SrS (strontium sulfide) [R3m] by r2SCAN → lowest zone-center optical phonon frequency (negative if imaginary) 93.59 cm-1, lattice thermal conductivity at 300 K, averaged over x, y and z 5.776 W m-1 K-1, lattice thermal conductivity κ⊥ (normal to c) at 300 K 5.999 W m-1 K-1, κL,c(300 K) 5.330 W m-1 K-1, average κL at 300 K (isotopically pure) 5.809 W m-1 K-1
Cs2NaScH6 [Fm-3m] by PET-MAD-S 1.6+D3(BJ) (machine-learned potential) → lowest zone-center optical phonon frequency (negative if imaginary) 87.11 cm-1
AgCd2InS4 [I-42m], P = 6 GPa by HSE06 → lowest zone-center optical phonon frequency (negative if imaginary) 31.15 cm-1
MoPt3Zn2 [P4/mmm] by PBEsol → lowest zone-center optical phonon frequency (negative if imaginary) 54.59 cm-1
RbLiTe [P-6m2] by PET-OMat-S+D3(BJ) (machine-learned potential) → lowest zone-center optical phonon frequency (negative if imaginary) 75.39 cm-1, lattice thermal conductivity at 300 K, averaged over x, y and z 2.018 W m-1 K-1, lattice thermal conductivity κ⊥ (normal to c) at 300 K 2.290 W m-1 K-1, κL,c(300 K) 1.474 W m-1 K-1, average κL at 300 K (isotopically pure) 2.120 W m-1 K-1
ScRhAu2 [I4/mmm] by PET-OMat-S (machine-learned potential) → lowest zone-center optical phonon frequency (negative if imaginary) 76.88 cm-1
Al2NP [R3m] by r2SCAN → lowest zone-center optical phonon frequency (negative if imaginary) 162.6 cm-1
ZrMo2O8 (zirconium molybdate) [C2/c], under uniaxial strain of -2.4% in the [010] direction by r2SCAN → lowest zone-center optical phonon frequency (negative if imaginary) 62.88 cm-1, ⟨ε∞⟩ 4.629, orientationally averaged refractive index in the long-wavelength limit 2.152
CoPd2NiSi4 [Pm] by MACE-MPA-0 (machine-learned potential) → lowest zone-center optical phonon frequency (negative if imaginary) 98.71 cm-1
ZrAuLi [I4mm] by PBEsol → lowest zone-center optical phonon frequency (negative if imaginary) 115.6 cm-1
ordered Cs0.5Rb0.5LaO2 [P-6m2] by r2SCAN → lowest zone-center optical phonon frequency (negative if imaginary) 35.48 cm-1, lattice thermal conductivity at 300 K, averaged over x, y and z 4.406 W m-1 K-1, lattice thermal conductivity κ⊥ (normal to c) at 300 K 5.357 W m-1 K-1, κL,c(300 K) 2.502 W m-1 K-1, average κL at 300 K (isotopically pure) 4.418 W m-1 K-1
ordered Sn0.5Ge0.5S0.75Se0.25 [Cm], -2% biaxial strain parallel to (001) by PET-OMat-S (machine-learned potential) → lowest zone-center optical phonon frequency (negative if imaginary) 56.60 cm-1
NiSn4 [I4/mmm], +1.2% biaxial strain parallel to (001) by HSE06 → lowest zone-center optical phonon frequency (negative if imaginary) 19.37 cm-1
GaBr2I [C2/m], at 1 GPa by rVV10 → lowest zone-center optical phonon frequency (negative if imaginary) 18.13 cm-1
WTaAl6 [C2/m] by PET-OMAD-S (machine-learned potential) → lowest zone-center optical phonon frequency (negative if imaginary) 99.57 cm-1
In4GaP5 [I-4] by HSE06 → lowest zone-center optical phonon frequency (negative if imaginary) 81.78 cm-1
CsK2BiO4 [I-42m], P = 5 GPa by r2SCAN → lowest zone-center optical phonon frequency (negative if imaginary) 74.60 cm-1, ⟨ε∞⟩ 3.117, orientationally averaged refractive index in the long-wavelength limit 1.765, ne − no -0.030
KMgCuSe2 [P2/c], P = 4 GPa by r2SCAN (remark: doubtful: two programs disagree under PBEsol) → lowest zone-center optical phonon frequency (negative if imaginary) -51.33 cm-1
LaAuSeTe [R-3m] by SevenNet-l3i5 (machine-learned potential) → lowest zone-center optical phonon frequency (negative if imaginary) 25.38 cm-1
AuCuGa2O4 [P-6m2], P = 16 GPa by MACE-MPA-0 (machine-learned potential) → lowest zone-center optical phonon frequency (negative if imaginary) 38.74 cm-1
Ca3SeC3 [P-6m2], under uniaxial strain of -2.25% in the [0001] direction by PBEsol → lowest zone-center optical phonon frequency (negative if imaginary) 79.62 cm-1
HfTaAu [P4/nmm] by PBEsol → lowest zone-center optical phonon frequency (negative if imaginary) 73.29 cm-1, phonon-induced electrical resistivity parallel to the basal plane at 300 K 24.49 μΩ cm, phonon-limited resistivity along the c axis at 300 K 48.24 μΩ cm, EPC constant λ 0.548, electron MFP at 300 K 4.207 nm
Sr2Ag [Pnnm], P = 2 GPa by PET-OMat-S (machine-learned potential) → lowest zone-center optical phonon frequency (negative if imaginary) 41.33 cm-1
Al2AsSb [P-4m2], +1.2% biaxial strain in the (001) plane by PBEsol → lowest zone-center optical phonon frequency (negative if imaginary) 74.94 cm-1, lattice thermal conductivity at 300 K, averaged over x, y and z 36.98 W m-1 K-1, lattice thermal conductivity κ⊥ (normal to c) at 300 K 38.78 W m-1 K-1, κL,c(300 K) 33.40 W m-1 K-1, average κL at 300 K (isotopically pure) 37.59 W m-1 K-1
Mg3Y2Sc [P4/mmm] by PBEsol → lowest zone-center optical phonon frequency (negative if imaginary) 93.26 cm-1, phonon-induced electrical resistivity parallel to the basal plane at 300 K 48.05 μΩ cm, phonon-limited resistivity along the c axis at 300 K 53.49 μΩ cm, EPC constant λ 0.448, electron MFP at 300 K 2.733 nm
L10 AuCu [P4/mmm], under uniaxial strain of -1% in the [110] direction by EAM (force field) → lowest zone-center optical phonon frequency (negative if imaginary) 133.2 cm-1
Ba4H4At3I [I4mm] by optB88-vdW → lowest zone-center optical phonon frequency (negative if imaginary) 49.50 cm-1
ordered RhCd0.5Hg1.5 [Cmmm] by PET-OMat-S (machine-learned potential) → lowest zone-center optical phonon frequency (negative if imaginary) 54.75 cm-1
BeMg3STe3 [R3m] by LDA → lowest zone-center optical phonon frequency (negative if imaginary) 57.16 cm-1
CuFePb [P4/nmm] by PBEsol → lowest zone-center optical phonon frequency (negative if imaginary) 65.23 cm-1
Ba2ScHfO6 [Fm-3m] by SevenNet-l3i5 (machine-learned potential) → lowest zone-center optical phonon frequency (negative if imaginary) 55.79 cm-1
K4H4TeS3 [P1] by PBEsol → lowest zone-center optical phonon frequency (negative if imaginary) 46.25 cm-1